Compound & Space group & Theory & Remark & m$_e$* [m0] \\
\hline
LiIn(IO3)4 & P-1 & r2SCAN+rVV10 & - & 1.30 \\
monoclinic AgPmSrTe$_3$ & P2$_1$/m, No. 11 & r2SCAN+rVV10 & - & 0.41 \\
triclinic C$_{10}$H$_7$Br$_3$N$_2$O & P-1, No. 2 & r2SCAN+rVV10 & - & 4.60 \\
triclinic C$_{20}$H$_{24}$CdCl$_2$N$_4$O$_{10}$ & P-1, No. 2 & r2SCAN+rVV10 & - & 1.50 \\
cubic Ca$_3$PBr$_3$ & Pm-3m, No. 221 & DFT-r2SCAN & - & 0.43 \\
rhombohedral CaLiCl$_3$ & R3c, No. 161 & DFT-HSE06 & - & 0.43 \\
AsOF & Pna21 & r2SCAN+rVV10 & - & 1.50 \\
orthorhombic Sr$_5$Sb$_4$ & Cmce, No. 64 & r2SCAN+rVV10 & - & 0.86 \\
AlB2P2As & I-4m2 & r2SCAN-L & doubtful & 0.36 \\
cubic IrPbLiH$_6$ & F-43m, No. 216 & DFT (LDA) & - & 0.44 \\
delta-zinc dicyanoaurate & C2/c, No. 15 & DFT-r2SCAN & - & 1.50 \\
C12H7N3OS & Cc & r2SCAN+rVV10 & - & 4.20 \\
orthorhombic ZnSn$_2$O$_3$ & Pmn2$_1$, No. 31 & DFT-r2SCAN & doubtful & 0.42 \\
SrAgScTe3 & Cmcm & r2SCAN+rVV10 & - & 0.76 \\
tetragonal YCmV$_2$O$_8$ & I-4m2, No. 119 & DFT-r2SCAN & - & 1.10 \\
Ag3RhF6 & C2/m & DFT-r2SCAN & - & 0.61 \\